crystal; case; functional; remark; migration energy E_m for 3D transport [eV]
gallium monophosphide (GaP); diffusion of interstitial Ru, 2+ charge state; RPA+ on HSE06's orbitals; "At the highest saddle the closed shell isn't the lowest electronic state; If the spin changes on the way, to 2 unpaired electrons, the barrier in r2SCAN in the smaller cell could be as low as 1.57 eV"; 1.88